DFT results

According to r²SCAN, SnNbS2 (space group P63/mmc) has a volume of the conventional unit cell of 168.6 Å³ and a number of atoms in the cell of 8.

At the r²SCAN level, TbFe6Ge6 (space group Immm) shows a volume of the unit cell of 371.0 Å³ and a number of atoms in the cell of 26.

According to AM05, PdPtAuZn (space group I4/mmm) has a unit-cell volume of 236.4 Å³ and a number of atoms in the cell of 16.

According to GGA-PBEsol, Ti3W2Zn (space group Cmmm) has a volume of the conventional unit cell (12 atoms) of 184.1 Å³.

At the MACE-MPA-0 (machine-learned potential) level, In2Al3N2As3 (space group R3m) shows a unit cell volume (hexagonal axes) of 603.1 Å³, a number of formula units Z of 3 and a volume per atom of 20.11 Å³.

According to r2SCAN+rVV10, Mg2GeSe4 (space group I-42m) has a cell volume (Z = 2) of 379.3 Å³.

At the r²SCAN level, SrAgPdSi2 (space group I-4m2) shows a unit cell volume (Z = 2) of 192.1 Å³.

At the GGA-PBEsol level, ZrBi (space group P213) shows a cell volume V (Z = 4) of 190.2 Å³.

At the GGA-PBEsol level, Ta2MoHg (space group Fm-3m) shows a unit cell volume of 278.9 Å³ and a number of formula units Z of 4.

According to SevenNet-l3i5+D3(BJ) (machine-learned potential), double perovskite Ba2YSbO6 has a cell volume of 609.1 Å³ and a number of formula units Z of 4.

At the PET-OMat-S (machine-learned potential) level, FePt3B4 (space group Pm) shows a unit cell volume of 82.00 Å³, a number of atoms in the cell of 8 and a volume per atom of 10.25 Å³.

At the r2SCAN+rVV10 level, Al8Si (space group I4/mmm) shows a unit cell volume of 280.2 Å³ and a number of formula units Z of 2.

According to rigid-ion Morse (force field), Mg2SnGeO6 (space group R3) has a unit-cell volume (hexagonal axes) of 319.8 Å³, a number of atoms in the cell of 30 and a volume per atom of 10.66 Å³.

At the PET-OMat-S (machine-learned potential) level, Au2CuSn (space group P-6m2) (remark: doubtful: it relaxed to a cell whose proportions differ from the given one's by over 8%) shows a unit cell volume of 82.23 Å³ and a number of atoms in the cell of 4.

At the GGA-PBEsol level, PdIn2 (space group I4/mcm) shows a unit-cell volume of 240.2 Å³ and a number of atoms in the cell of 12.

According to HSE, manganese mononitride (space group R3m) has a unit cell volume (hexagonal axes) of 69.90 Å³, a number of formula units Z of 3 and a volume per atom of 11.65 Å³.

According to GFN1-xTB (tight binding), InAl3As4 (space group P-43m) has a unit cell volume of 181.1 Å³ and a number of atoms in the cell of 8.

At the PET-OMat-S (machine-learned potential) level, Cr2Cu4Al5In3 (space group C2) shows a volume of the unit cell of 472.7 Å³, a number of atoms in the cell of 28 and a volume per atom of 16.88 Å³.

According to r²SCAN, C15 LaNi2 (space group Fd-3m) has a unit-cell volume (24 atoms) of 390.7 Å³.

At the r²SCAN level, Fe2TaVO8 (space group Amm2) shows a unit cell volume of 297.9 Å³, a number of atoms in the cell of 24 and a volume per atom of 12.41 Å³.

At the GGA-PBEsol level, CaPtSe3 (space group P63/mmc) shows a unit cell volume (10 atoms) of 241.6 Å³.

At the PBEsol+D3(BJ) level, MgCu2SiS2Te2 (space group Fmm2) shows a conventional cell volume (32 atoms) of 686.6 Å³.

At the r2SCAN+rVV10 level, antimony pentafluoride (space group P63/mmc) shows a volume of the conventional unit cell (12 atoms) of 187.8 Å³ and a volume per atom of 15.65 Å³.

According to r2SCAN0, Ba16AuZr3O24 (space group P-1) has a volume of the unit cell (44 atoms) of 795.1 Å³.

At the HSE level, MgNi5As2 (space group C2/m) shows a unit cell volume (Z = 2) of 210.3 Å³ and a volume per atom of 13.15 Å³.

According to GGA-PBEsol, zinc-blende aluminum arsenide (space group F-43m) has a cell volume V (8 atoms) of 183.7 Å³.

According to r2SCAN+rVV10, TaNiCo2Cu2 (space group Imm2) has a cell volume of 143.1 Å³ and a number of atoms in the cell of 12.

According to GGA-PBE, NbTiMo2 (space group Cmmm) has a unit cell volume (Z = 2) of 131.5 Å³.

According to PET-OMAD-S (machine-learned potential), fcc barium has a unit cell volume of 234.5 Å³ and a number of atoms in the cell of 4.

At the GGA-PBEsol level, CoSi (space group Immm) shows a volume of the unit cell (Z = 4) of 91.11 Å³.

At the r2SCAN+U level, orthorhombic perovskite lutetium cobaltite shows a cell volume (Z = 4) of 199.0 Å³.

According to HSE06+D3(BJ), Zr2NbPtS8 (space group Imm2) has a volume of the conventional unit cell (Z = 2) of 468.2 Å³.